According to DFT-r2SCAN, a LaAl4(112) slab (No. 139) (Al-terminated, with LaAl2 beneath) has a surface formation energy of 0.77 J m⁻².
At the r2SCAN+rVV10 level, the (113) surface of LiIn3As2S2 (P-4m2) shows a surface formation energy of 0.75 J m⁻².
According to DFT-r2SCAN, a CaY2BeO5(101) slab (No. 62) has a surface formation energy of 1.35 J m⁻².
At the r2SCAN+U level, a KFe2OF5(201) slab (No. 123) shows a surface formation energy of 0.61 J m⁻².
According to r2SCAN+rVV10, the (310) surface of N2SeS2O2 (C2/c) has a surface formation energy of 0.19 J m⁻².
According to DFT-r2SCAN, a SrCd3O4(001) slab (No. 44) has a surface formation energy of 0.75 J m⁻².
According to r2SCAN+SOC, a Ba2Zn2Al(010) slab (No. 12) (9.9 Å thick) (remark: doubtful: it includes the strain energy of another functional's geometry) has a surface formation energy of 0.54 J m⁻².
According to DFT-r2SCAN, a Cu2As(001) slab (No. 129) has a surface formation energy of 0.70 J m⁻².
At the DFT-r2SCAN level, a Ca2FeN2(20-1) slab (No. 12) shows a surface formation energy of 0.83 J m⁻².
According to DFT-r2SCAN, an ordered W0.75Mo0.25(331) slab (No. 225) has a surface formation energy of 3.63 J m⁻².
According to DFT-r2SCAN, a LiCa3Zn(PO4)3(130) slab (No. 9) has a surface formation energy of 0.59 J m⁻².
According to DFT-r2SCAN, the (8-3-52) surface of Ti6Ru6OsAl (R-3) has a surface formation energy of 3.04 J m⁻².
At the DFT-r2SCAN level, a Mg2TaN3(10-1) slab (No. 12) (Mg2TaN3-terminated, with Mg2TaN3 beneath) shows a surface formation energy of 1.26 J m⁻².
At the r2SCAN+rVV10 level, the (10-10) surface of Mg3Si2Se6 (P-31c) shows a surface formation energy of 0.60 J m⁻².
At the r2SCAN+rVV10 level, the (10-1) surface of C13H11CdCl2NO5 (P21) (ending in H over H (out of HCl), CN, H (out of C2H), C2H2 (out of C2H3), 3 C, H, H (out of C2H3), 2 C (out of C2H), Cl (out of HCl) and Cl) shows a surface formation energy of 0.31 J m⁻².
According to DFT-r2SCAN, a CaMn2F6(11-22) slab (No. 162) has a surface formation energy of 0.58 J m⁻².